First-principles data

According to r²SCAN+rVV10 with HSE06 band edges, Fd-3m C(111) covered by R-3m Bi2Te3(0001) has a conduction-band offset (Bi2Te3 minus C) of -4.05 eV.
According to r²SCAN+rVV10 with dielectric-dependent hybrid r²SCAN band edges, F-43m GaAs(110) covered by I-42d CuInS2(110) (remark: this method missed its lab check) has a conduction-band offset (CuInS2 minus GaAs) of -0.54 eV.